DFT results

Crystal & Space group & System & Method & Remark & Defect formation energy [eV] \\
\hline
silver bismuth tungstate (AgBiW$_2$O$_8$) & C2/m & W$_\text{i}$[0] center, 24-atom cell, from the pure elements & hybrid DFT (HSE06) & doubtful: it includes the strain energy of another functional's geometry & 4.63 \\